Computed values

We ran r2SCAN + spin-orbit coupling on holes in In2O(AsO4) (space group P-1) and found that its maximum power factor divided by relaxation time at 300 K is 13 ×10¹⁰ W/(m K² s), its maximum power factor divided by relaxation time at 600 K is 22 ×10¹⁰ W/(m K² s) and its maximum power factor divided by relaxation time at 900 K is 25 ×10¹⁰ W/(m K² s).
When hole carriers in tysonite lanthanum trifluoride (space group P-3c1) is calculated with HSE06 + spin-orbit coupling, the maximum power factor divided by relaxation time at 300 K is 8.2 ×10¹⁰ W/(m K² s), the maximum power factor divided by relaxation time at 600 K is 20 ×10¹⁰ W/(m K² s) and the maximum power factor divided by relaxation time at 900 K is 22 ×10¹⁰ W/(m K² s).
When electrons in CuInTe2 (space group I-42d) is calculated with r2SCAN + spin-orbit coupling (remark: The undoped crystal's own electrons and holes change the coefficient by 10 μV/K or more up to 10¹⁸ per cm³ at 600 K and up to 10¹⁹ at 900 K, and the second set's often at heavier doping and lower temperature too. Those values hang on the gap, and on giving electrons and holes the same relaxation time. r2SCAN usually makes a gap too narrow. HSE06 gives these bands a gap of 0.80 eV), the largest ratio of power factor to scattering time at 300 K with a thermopower of at least 100 μV/K in magnitude is 0.77 ×10¹⁰ W/(m K² s).
We ran HSE06 + spin-orbit coupling on electrons in KNaMg2Si4O10F2 (space group C2/m) and found that its maximum power factor divided by relaxation time at 300 K is 2.9 ×10¹⁰ W/(m K² s), its maximum power factor divided by relaxation time at 600 K is 8.1 ×10¹⁰ W/(m K² s) and its maximum power factor divided by relaxation time at 900 K is 14 ×10¹⁰ W/(m K² s).
When conduction electrons in Ba3(BO3)P (space group P63/mmc) is calculated with r2SCAN + spin-orbit coupling, the maximum power factor divided by relaxation time at 300 K is 8.8 ×10¹⁰ W/(m K² s) and the maximum power factor divided by relaxation time at 600 K is 24 ×10¹⁰ W/(m K² s).
We ran HSE06 + spin-orbit coupling on electrons in TeO2 (space group Fdd2) and found that its maximum power factor divided by relaxation time at 300 K is 6.3 ×10¹⁰ W/(m K² s), its maximum power factor divided by relaxation time at 600 K is 21 ×10¹⁰ W/(m K² s) and its maximum power factor divided by relaxation time at 900 K is 39 ×10¹⁰ W/(m K² s).
When electrons in Y4MgSe7 (space group Cm) is calculated with HSE06 + spin-orbit coupling, the maximum power factor divided by relaxation time at 300 K is 4.4 ×10¹⁰ W/(m K² s), the maximum power factor divided by relaxation time at 600 K is 9.9 ×10¹⁰ W/(m K² s) and the maximum power factor divided by relaxation time at 900 K is 15 ×10¹⁰ W/(m K² s).
When electrons in AgInZrS4 (space group Imma) is calculated with HSE06 + spin-orbit coupling, the largest ratio of power factor to scattering time at 300 K with a thermopower of at least 100 μV/K in magnitude is 2.5 ×10¹⁰ W/(m K² s) and the largest ratio of power factor to scattering time at 600 K with a thermopower of at least 100 μV/K in magnitude is 7.1 ×10¹⁰ W/(m K² s).
When hole carriers in yttrium niobium oxide (Y3NbO7) (space group P-1) is calculated with r2SCAN + spin-orbit coupling, the maximum power factor divided by relaxation time at 300 K is 8.9 ×10¹⁰ W/(m K² s), the maximum power factor divided by relaxation time at 600 K is 13 ×10¹⁰ W/(m K² s) and the maximum power factor divided by relaxation time at 900 K is 14 ×10¹⁰ W/(m K² s).
We ran HSE06 + spin-orbit coupling on hole carriers in calcium triphosphide (space group P-1) and found that its largest ratio of power factor to scattering time at 300 K with a thermopower of at least 100 μV/K in magnitude is 5.1 ×10¹⁰ W/(m K² s).
We ran r2SCAN + spin-orbit coupling on conduction electrons in Cu2InGaTe2Se2 (space group C2) (remark: The undoped crystal's own electrons and holes change the coefficient by 10 μV/K or more up to 10¹⁸ per cm³ at 600 K and up to 10¹⁹ at 900 K, and the second set's often at heavier doping and lower temperature too. Those values hang on the gap, and on giving electrons and holes the same relaxation time. r2SCAN usually makes a gap too narrow. HSE06 gives these bands a gap of 0.84 eV) and found that its largest ratio of power factor to scattering time at 300 K with a thermopower of at least 100 μV/K in magnitude is 0.84 ×10¹⁰ W/(m K² s) and its largest ratio of power factor to scattering time at 600 K with a thermopower of at least 100 μV/K in magnitude is 2.7 ×10¹⁰ W/(m K² s).
When hole carriers in bismuth ruthenium telluride (BiRuTe) (space group P21/c) is calculated with r2SCAN + spin-orbit coupling (remark: The undoped crystal's own electrons and holes change the coefficient by 10 μV/K or more up to 10¹⁹ per cm³ at 600 K and up to 10²⁰ at 900 K, and the second set's often at heavier doping and lower temperature too. Those values, of which some even have their sign reversed, hang on the gap, and on giving electrons and holes the same relaxation time. r2SCAN usually makes a gap too narrow. HSE06 gives these bands a gap of 0.76 eV), the largest ratio of power factor to scattering time at 300 K with a thermopower of at least 100 μV/K in magnitude is 8.9 ×10¹⁰ W/(m K² s).
We ran r2SCAN + spin-orbit coupling on holes in Ca3Mg2Cu2As4 (space group P-3m1) (remark: The undoped crystal's own electrons and holes change the coefficient by 10 μV/K or more up to 10¹⁸ per cm³ at 600 K and up to 10¹⁹ at 900 K, and the second set's often at heavier doping and lower temperature too. Those values hang on the gap, and on giving electrons and holes the same relaxation time. r2SCAN usually makes a gap too narrow. HSE06 gives these bands a gap of 0.87 eV) and found that its maximum power factor divided by relaxation time at 300 K is 5.8 ×10¹⁰ W/(m K² s), its maximum power factor divided by relaxation time at 600 K is 13 ×10¹⁰ W/(m K² s) and its maximum power factor divided by relaxation time at 900 K is 20 ×10¹⁰ W/(m K² s).
We ran r2SCAN + spin-orbit coupling on conduction electrons in silver tetrathiophosphate (space group P-43n) and found that its largest ratio of power factor to scattering time at 900 K with a thermopower of at least 100 μV/K in magnitude is 11 ×10¹⁰ W/(m K² s).
When holes in KZn2(BO3)Cl2 (space group R32) is calculated with HSE06 + spin-orbit coupling, the maximum power factor divided by relaxation time at 300 K is 13 ×10¹⁰ W/(m K² s), the maximum power factor divided by relaxation time at 600 K is 21 ×10¹⁰ W/(m K² s) and the maximum power factor divided by relaxation time at 900 K is 24 ×10¹⁰ W/(m K² s).
We ran r2SCAN + spin-orbit coupling on hole carriers in CsAlF4·2H2O (space group C2/c) (remark: The holes are so heavy that they may hop rather than move in bands, which the calculation assumes) and found that its maximum power factor divided by relaxation time at 300 K is 5.1 ×10¹⁰ W/(m K² s), its maximum power factor divided by relaxation time at 600 K is 5.5 ×10¹⁰ W/(m K² s) and its maximum power factor divided by relaxation time at 900 K is 5.7 ×10¹⁰ W/(m K² s).
When conduction electrons in thallium aluminum selenide (TlAlSe2) (space group I4/mcm) is calculated with r2SCAN + spin-orbit coupling (remark: The undoped crystal's own electrons and holes change the coefficient by 10 μV/K or more up to 10¹⁸ per cm³ at 900 K, and the second set's often at heavier doping and lower temperature too. Those values hang on the gap, and on giving electrons and holes the same relaxation time. r2SCAN usually makes a gap too narrow. HSE06 gives these bands a gap of 0.79 eV), the largest ratio of power factor to scattering time at 300 K with a thermopower of at least 100 μV/K in magnitude is 2.6 ×10¹⁰ W/(m K² s), the largest ratio of power factor to scattering time at 600 K with a thermopower of at least 100 μV/K in magnitude is 9.0 ×10¹⁰ W/(m K² s) and the largest ratio of power factor to scattering time at 900 K with a thermopower of at least 100 μV/K in magnitude is 20 ×10¹⁰ W/(m K² s).
We ran HSE06 + spin-orbit coupling on hole carriers in rubidium zinc beryllium fluoride (RbZnBe3F9) (space group P-6c2) (remark: The holes are so heavy that they may hop rather than move in bands, which the calculation assumes) and found that its maximum power factor divided by relaxation time at 300 K is 8.3 ×10¹⁰ W/(m K² s).
When hole carriers in indium aluminum nitride (InAl2N3) (space group Cmc21) is calculated with HSE06 + spin-orbit coupling, the maximum power factor divided by relaxation time at 300 K is 37 ×10¹⁰ W/(m K² s), the maximum power factor divided by relaxation time at 600 K is 70 ×10¹⁰ W/(m K² s) and the maximum power factor divided by relaxation time at 900 K is 81 ×10¹⁰ W/(m K² s).
When conduction electrons in potassium lead chromium oxide (K2PbCr2O8) (space group R-3m) is calculated with HSE06 + spin-orbit coupling, the maximum power factor divided by relaxation time at 300 K is 8.2 ×10¹⁰ W/(m K² s), the maximum power factor divided by relaxation time at 600 K is 15 ×10¹⁰ W/(m K² s) and the maximum power factor divided by relaxation time at 900 K is 22 ×10¹⁰ W/(m K² s).
We ran HSE06 + spin-orbit coupling on conduction electrons in lithium ethanethiolate (space group P21/c) and found that its maximum power factor divided by relaxation time at 300 K is 3.9 ×10¹⁰ W/(m K² s), its maximum power factor divided by relaxation time at 600 K is 10 ×10¹⁰ W/(m K² s) and its maximum power factor divided by relaxation time at 900 K is 17 ×10¹⁰ W/(m K² s).
We ran r2SCAN + spin-orbit coupling on conduction electrons in KNaSO4 (space group P3m1) and found that its maximum power factor divided by relaxation time at 300 K is 3.1 ×10¹⁰ W/(m K² s), its maximum power factor divided by relaxation time at 600 K is 8.6 ×10¹⁰ W/(m K² s) and its maximum power factor divided by relaxation time at 900 K is 15 ×10¹⁰ W/(m K² s).
We ran r2SCAN + spin-orbit coupling on hole carriers in lanthanum magnesium palladium oxide (La2MgPdO6) (space group P21/c) and found that its maximum power factor divided by relaxation time at 300 K is 12 ×10¹⁰ W/(m K² s), its maximum power factor divided by relaxation time at 600 K is 17 ×10¹⁰ W/(m K² s) and its maximum power factor divided by relaxation time at 900 K is 17 ×10¹⁰ W/(m K² s).
We ran r2SCAN + spin-orbit coupling on conduction electrons in CdZnSi2As4 (space group I-4) and found that its maximum power factor divided by relaxation time at 300 K is 16 ×10¹⁰ W/(m K² s), its maximum power factor divided by relaxation time at 600 K is 54 ×10¹⁰ W/(m K² s) and its maximum power factor divided by relaxation time at 900 K is 96 ×10¹⁰ W/(m K² s).
When electrons in Lu(OH)2Cl (space group P21/m) is calculated with r2SCAN + spin-orbit coupling, the maximum power factor divided by relaxation time at 300 K is 4.4 ×10¹⁰ W/(m K² s), the maximum power factor divided by relaxation time at 600 K is 13 ×10¹⁰ W/(m K² s) and the maximum power factor divided by relaxation time at 900 K is 22 ×10¹⁰ W/(m K² s).
We ran HSE06 + spin-orbit coupling on conduction electrons in pyrargyrite silver thioantimonite and found that its maximum power factor divided by relaxation time at 300 K is 9.8 ×10¹⁰ W/(m K² s), its maximum power factor divided by relaxation time at 600 K is 27 ×10¹⁰ W/(m K² s) and its maximum power factor divided by relaxation time at 900 K is 42 ×10¹⁰ W/(m K² s).
We ran r2SCAN + spin-orbit coupling on conduction electrons in Ba2CaMgAl2F14 (space group C2/c) and found that its maximum power factor divided by relaxation time at 300 K is 3.0 ×10¹⁰ W/(m K² s), its maximum power factor divided by relaxation time at 600 K is 8.3 ×10¹⁰ W/(m K² s) and its maximum power factor divided by relaxation time at 900 K is 14 ×10¹⁰ W/(m K² s).
When conduction electrons in CaAg2SiTe4 (space group I-42m) is calculated with r2SCAN + spin-orbit coupling, the largest ratio of power factor to scattering time at 300 K with a thermopower of at least 100 μV/K in magnitude is 5.6 ×10¹⁰ W/(m K² s).
When conduction electrons in barium titanium sulfide (Ba2TiS4) (space group Pnma) is calculated with r2SCAN + spin-orbit coupling, the maximum power factor divided by relaxation time at 300 K is 4.4 ×10¹⁰ W/(m K² s), the maximum power factor divided by relaxation time at 600 K is 9.5 ×10¹⁰ W/(m K² s) and the maximum power factor divided by relaxation time at 900 K is 13 ×10¹⁰ W/(m K² s).
When hole carriers in barium hafnium nitride (BaHfN2) (space group P4/nmm) is calculated with r2SCAN + spin-orbit coupling, the maximum power factor divided by relaxation time at 300 K is 22 ×10¹⁰ W/(m K² s), the maximum power factor divided by relaxation time at 600 K is 61 ×10¹⁰ W/(m K² s) and the maximum power factor divided by relaxation time at 900 K is 95 ×10¹⁰ W/(m K² s).
When conduction electrons in BiSb3Te3S3 (space group Cm) is calculated with HSE06 + spin-orbit coupling, the maximum power factor divided by relaxation time at 300 K is 3.5 ×10¹⁰ W/(m K² s), the maximum power factor divided by relaxation time at 600 K is 13 ×10¹⁰ W/(m K² s) and the maximum power factor divided by relaxation time at 900 K is 25 ×10¹⁰ W/(m K² s).
We ran HSE06 + spin-orbit coupling on conduction electrons in cesium copper bromide (CsCu2Br3) (space group Cmcm) and found that its maximum power factor divided by relaxation time at 300 K is 2.3 ×10¹⁰ W/(m K² s), its maximum power factor divided by relaxation time at 600 K is 6.4 ×10¹⁰ W/(m K² s) and its maximum power factor divided by relaxation time at 900 K is 11 ×10¹⁰ W/(m K² s).